r²SCAN run on Ni2Ir intermetallic (I4/mmm) finished: unscreened Drude plasma energy = 6.78 eV, smallest principal Drude plasma energy ħω_p = 5.11 eV, lowest volume plasmon energy Ep = 23.02 eV, quasi-static Q_LSPR (−ε1/ε2) at 633 nm = 0.64, solar absorptance of an opaque sample = 26 %, T_lum (film thickness 10 nm) = 16 %
r2SCAN+rVV10 and r2SCAN run on As4Se2S3 (C2/c) finished: wavenumber of the most intense infrared band = 322 cm-1, IR intensity of the most intense mode = 552 km/mol, ΣI_IR = 1695 km/mol, highest LO frequency of the IR-active modes = 361 cm-1
r²SCAN run on Tb2W2C3 (terbium tungsten carbide) (C2/m) finished: modulus of rigidity = 115 GPa, Young modulus = 285 GPa
r2SCAN+U run on Ce2I3Cl3 (P-6) finished: fully spin-polarised energy range at the top of the valence band = 0.37 eV, E_CBM(opposite spin) − E_CBM = 0.82 eV
r2SCAN with HSE06's shift run on amorphous Ge41Sb7Se28S24 (remark: a learned potential made the glass; this method failed a lab check: Tauc gap, between like materials) finished: calculated optical gap E_opt from Tauc extrapolation = 1.044 eV
mBEEF run on Ba2Ca2SbTe2Cl (I4/mmm) (remark: doubtful: the cell and its end members may not have kept one structure) finished: mixing energy relative to Ba4SbTe2Cl and Ca4SbTe2Cl in the I4/mmm structure = 42.30 meV/atom
r²SCAN run on Sr3UO6 (strontium uranium oxide) (P21/c) finished: Sr-projected mean phonon frequency = 137 cm-1, U-projected mean phonon frequency = 168 cm-1, O-projected mean phonon frequency = 352 cm-1
r2SCAN+rVV10 run on Rb3BiNp2Te6 (rubidium bismuth neptunium telluride) (C2/m), 237Np Mössbauer effect finished: δIS (Np, rel. to NpAl2) = 25 mm/s
r²SCAN run on AsIn2O5 (P-1) finished: mean In Bader volume = 14.6 Å^3, mean As Bader volume = 7.6 Å^3, mean O Bader volume = 13.9 Å^3
r2SCAN+rVV10 with HSE06 band edges run on 4H-CdBr2(0001) [4H polytype] covered by trigonal MgBr2(0001) finished: Ev(film) - Ev(substrate) = -0.170 eV, Ec(film) - Ec(substrate) = 1.40 eV
r2SCAN+rVV10 run on cubic ScAuSn(110) with a cubic CdTe(110) overlayer finished: ideal work of separation = 1.52 J/m², closest atomic contact across the interface = 2.75 Å, interface dipole = -0.209 eV
r²SCAN run on Ba6Y2W3O18 (barium yttrium tungsten oxide) (R-3m) finished: zz component of the Y electric-field-gradient tensor in its principal axis system = 0.98 ×10²¹ V/m², asymmetry parameter η of the Y EFG tensor = 0.00
r²SCAN run on Ta2Ir2InSb (tantalum iridium indium antimonide) (I-42d) finished: E_hull = 0.0 meV/atom, cohesive energy (E_coh) = 6.41 eV/atom, density = 13.74 g cm⁻³, E_form (SOC) = -0.565 eV/atom
r²SCAN run on HfTa4Ir5 intermetallic (P4/mmm) finished: g(EF) = 0.71 per eV per atom
r2SCAN+rVV10 with HSE06 band edges run on ε-Ni3N(10-11) on tetragonal RbN3(112) (remark: this method failed a lab check: a barrier's change between two metals on one substrate) finished: n-type SBH = 2.86 eV, p-type SBH = 2.70 eV
r²SCAN run on SrLaPt2 intermetallic (Amm2), (100) facet, LaPt-terminated, with SrPt beneath and, on the other side, SrPt-terminated, with LaPt beneath finished: average surface energy = 0.93 J/m², half the trace of the mean surface stress tensor (tensile positive) = 0.9 N/m
r²SCAN run on AuRuF6 (gold ruthenium fluoride) (R-3) finished: formation enthalpy = -1.60 eV/atom
r²SCAN run on Nb2V4InSn (Pmmn) finished: bulk elastic modulus = 129 GPa
the study of doping limits (r2SCAN, against HSE06's band edges) run on tetragonal SrSnO3 (I4/mcm) finished: n-type doping limit below the conduction band minimum = -0.91 eV, Fermi-level limit for hole doping, measured upward from the top of the valence band = 1.03 eV
r2SCAN+rVV10 run on a-Nb2O5-SiO2-TiO2 (42.3 mol% SiO2 and 11.7 mol% TiO2, balance Nb2O5) (remark: a learned potential made the glass) finished: density = 3.606 g cm⁻³, Young modulus = 60.438 GPa, avg. CN of cations = 5.005, mean nearest-neighbour bond distance = 1.859 Å, formation energy E_f = -2.891 eV/atom
r2SCAN+rVV10 run on C4H14Br2N2O (C2/c) finished: zz component of the O electric-field-gradient tensor in its principal axis system = -14.5 ×10²¹ V/m², asymmetry parameter η of the O EFG tensor = 0.80, abs(CQ) for O = 9.00 MHz, highest O NQR frequency = 2.46 MHz, zz component of the N electric-field-gradient tensor in its principal axis system = -2.16 ×10²¹ V/m², asymmetry parameter η of the N EFG tensor = 0.88
DFT-LDA run on NaAgTiF6 (sodium silver titanium fluoride) (P312) finished: average volume per atom = 13.5 Å³/atom
r²SCAN run on LiHf2N3 (lithium hafnium nitride) (Cmcm) finished: electron band mass = 0.30 m0
r2SCAN+rVV10 run on O3PSTl3 (P63) finished: ΔE(VB1–VB2) = 0.07 eV
r²SCAN run on MgRh2Si (magnesium rhodium silicide) (Fm-3m), neutral vacancy on the Mg sublattice, 32 atoms per supercell finished: density of states within about 0.4 eV of the Fermi energy = 0.227 states/eV per atom
r2SCAN+rVV10 run on C6H15N3OP2 (P-3) finished: K/G = 1.82, longitudinal sound velocity = 3.84 km s⁻¹, transverse speed of sound = 2.16 km s⁻¹, mean sound velocity vm = 2.41 km s⁻¹, Debye temperature = 349 K, glass limit of κ_lat = 1.1 W/mK
HSE run on Na3CoO4 (sodium cobalt oxide) (Fmm2) finished: largest absolute integrated magnetization in any Co atomic sphere = 2.42 μB, largest absolute integrated magnetization in any O atomic sphere = 0.31 μB
DD-r2SCANH with spin-orbit coupling run on KNb3O8 (potassium niobium oxide) (Cmcm), r2SCAN-optimized structure finished: calculated lowest direct bandgap = 5.42 eV
r²SCAN run on ZrTiSe (P4/nmm) finished: plasma energy = 2.46 eV, rms Fermi velocity ⟨v_F²⟩^(1/2) = 3.00 ×10⁵ m/s, bulk resistivity × electron mean free path = 28.5 ×10⁻¹⁶ Ω m², lowest Drude plasma frequency = 1.53 eV, highest plasma frequency ωp in any direction = 2.81 eV, ρ × λ (best axis) = 21.7 ×10⁻¹⁶ Ω m²
r²SCAN run on LiO6SbTe (P-31c) finished: E_hull = 0.0 meV/atom, cohesive energy (E_coh) = 4.05 eV/atom, density = 5.32 g cm⁻³, E_form (SOC) = -1.435 eV/atom
r²SCAN run on BrCl3Li3Na (Pm-3m) finished: electron band mass = 0.42 m0
r2SCAN+rVV10 shifted to the HSE06 gap run on KSrBi intermetallic (Pnma) finished: refractive index na at 589 nm = 3.42, RI at 589 nm (along b) = 3.33, c-axis refractive index at 589 nm = 3.42